DFT results

Compound & Symmetry & Method & Remark & Energy of mixing ΔE$_{mix}$ (reference states: CoPd$_2$Al$_3$ and RuPd$_2$Al$_3$, both in space group P4/mmm) [meV per atom] \\
\hline
tetragonal Al$_6$Pd$_4$RuCo & I4/mmm & HSE & doubtful: the cell and its end members may not have kept one structure & 34.35 \\